Simulation summary

compound, symmetry, system, functional, migration energy for three-dimensional diffusion [eV]
hexagonal Ga5V6, "P6_3/mmc, hexagonal", "vacancy-mediated vanadium self-diffusion, path: the easiest that leads in all three directions", r2SCAN on a learned potential's paths, 1.62
orthorhombic perovskite GaYO3, -, "vacancy-mediated oxygen self-diffusion, ion charge: -2, path: the easiest that leads in all three directions", r2SCAN on a learned potential's paths, 0.64
chalcopyrite Ga0.5Al0.5As, "I-42d, tetragonal", "interstitial aluminum diffusion, ion charge: 3, path: the easiest that leads in all three directions", r2SCAN on a learned potential's paths, 1.04
wurtz-stannite MgCu2SiSe4, -, "vacancy-mediated copper self-diffusion, ion charge: 1, path: the easiest that leads in all three directions", r2SCAN on a learned potential's paths, 1.03